Simulation summary

## FeMnTaGe [No. 216], positive charge carriers (holes)
r²SCAN + spin-orbit coupling results
remark: The undoped crystal's own electrons and holes change the coefficient by 10 μV/K or more up to 10¹⁸ per cm³ at 600 K and up to 10¹⁹ at 900 K, and the second set's often at heavier doping and lower temperature too. Those values hang on the gap, and on giving electrons and holes the same relaxation time. HSE06 gives these bands a gap of 1.21 eV
Seebeck coefficient at 900 K (doping 1e+18 per cm³): 208 μV/K
Seebeck coefficient at 900 K (doping 1e+19 per cm³): 283 μV/K
Seebeck coefficient at 900 K (doping 1e+20 per cm³): 303 μV/K
Seebeck coefficient at 900 K (doping 1e+21 per cm³): 160 μV/K

## hexagonal gallium(III) sulfide, magnesium at the gallium position, site at 0.01 0.33 0, multiplicity 6, Wyckoff letter a
r²SCAN with HSE06 band edges results
zero phonon line (electron capture at charge 0): 2.09 eV
relaxation energy (electron capture at charge 0): 0.58 eV
mean phonon energy (electron capture at charge 0): 32 meV
lower bound on the Huang Rhys factor (electron capture at charge 0): 18.4
classical barrier to nonradiative capture (electron capture at charge 0): 0.98 eV
emission peak if radiative (electron capture at charge 0): 1.51 eV

## RhBa<sub>2</sub>TeO<sub>6</sub> [No. 166]
r²SCAN shifted to the HSE06 gap results
calculated onset above band gap: 0.30 eV
onset of direct absorption at 10 per μm: 1.79 eV
direct absorption at 589 nm: 16 per μm
efficiency of an ideal solar cell 0.5 μm thick by direct absorption: 22.0 %

## AlHf<sub>3</sub> [No. 221]
r²SCAN results
remark: metallic, and in good metals electrons carry most of the heat
bulk over shear modulus: 1.60
longitudinal sound speed: 4.23 km/s
transverse sound speed: 2.47 km/s
mean sound speed: 2.74 km/s
Debye temperature: 300 K
minimum lattice thermal conductivity: 0.69 W/(m K)

## BiAg<sub>2</sub>LaS<sub>4</sub> [No. 10]
r²SCAN + spin-orbit coupling results
remark: The undoped crystal's own electrons and holes change the coefficient by 10 μV/K or more up to 10¹⁹ per cm³ at 900 K, and the second set's often at heavier doping and lower temperature too. Those values hang on the gap, and on giving electrons and holes the same relaxation time. r2SCAN usually makes a gap too narrow. HSE06 gives these bands a gap of 1.05 eV
undoped conductivity over relaxation time (best conducting, 600 K): 0.0087 ×10¹⁸ per Ω m s
undoped conductivity over relaxation time (best conducting, 900 K): 0.21 ×10¹⁸ per Ω m s
undoped conductivity over relaxation time (second, 600 K): 0.0062 ×10¹⁸ per Ω m s
undoped conductivity over relaxation time (second, 900 K): 0.13 ×10¹⁸ per Ω m s
undoped conductivity over relaxation time (third, 600 K): 0.0034 ×10¹⁸ per Ω m s
undoped conductivity over relaxation time (third, 900 K): 0.078 ×10¹⁸ per Ω m s

## Ba3La2(CO3)5F2 [C2/m]
r²SCAN results
rms displacement at 298 K (C, a): 0.087 Å
rms displacement at 298 K (C, b): 0.083 Å
rms displacement at 298 K (C, c): 0.092 Å
rms displacement at 298 K (O, a): 0.106 Å
rms displacement at 298 K (O, b): 0.102 Å
rms displacement at 298 K (O, c): 0.124 Å

## HfTe<sub>5</sub>(010) [Cmcm]/Bi<sub>4</sub>O<sub>7</sub>(100) [P-1] stack, fit 2
r²SCAN+rVV10 results
shortest distance across: 1.89 Å
interface dipole: -1.38 eV

## CoLaSb<sub>2</sub> [No. 129]
r²SCAN results
calculated band gap: 0.00 eV

## Rh<sub>9</sub>V<sub>2</sub>Ti [No. 123]
r²SCAN results
electrons per atom (filled shells, Ti 3d): 2.7
band centre from the Fermi level (filled shells, Ti 3d): -2.47 eV
electrons per atom (filled shells, V 3d): 3.7
band centre from the Fermi level (filled shells, V 3d): -2.36 eV
electrons per atom (filled shells, Rh 4d): 8.2
band centre from the Fermi level (filled shells, Rh 4d): -3.08 eV

## Fe<sub>2</sub>VTi<sub>3</sub> [No. 123]
r²SCAN results
mean Bader charge (Ti): 1.14 e
mean Bader charge (V): -0.54 e
mean Bader charge (Fe): -1.44 e

## Yb<sub>3</sub>Li<sub>4</sub>Ge<sub>2</sub>N<sub>6</sub> [No. 12]
r²SCAN results
electrons per atom (filled shells, Ge 4p): 1.2
band centre from the Fermi level (filled shells, Ge 4p): -6.40 eV
electrons per atom (filled shells, N 2p): 4.3
band centre from the Fermi level (filled shells, N 2p): -4.78 eV

## AlSb(110) [F-43m]/Sr<sub>3</sub>BiN(110) [Pm-3m] interface
r²SCAN+rVV10 with HSE06 band edges results
conduction offset (film less substrate): 0.42 eV

## OsSrO<sub>5</sub> [No. 9]
r²SCAN shifted to the HSE06 gap results
refractive index at long wavelengths: 2.34
electronic permittivity: 5.47
refractive index at 589 nm: 2.52
birefringence at long wavelengths: 0.253
birefringence at 589 nm: 0.319
Abbe number: 9.0

## Ir<sub>2</sub>Na<sub>3</sub>O<sub>6</sub> [No. 148]
r²SCAN results
cohesive energy with spin-orbit coupling: 4.27 eV/atom

## Si(110) with a Rh overlayer
r²SCAN with HSE06 band edges results
electron barrier: 0.65 eV
hole barrier: 0.46 eV
observed: Rh on Si: Schottky barrier for electrons = 0.72 eV (300 K, n-type, highest reported value)

## Co<sub>7</sub>Rh [No. 225]
GGA-PBEsol results
bulk modulus: 237 GPa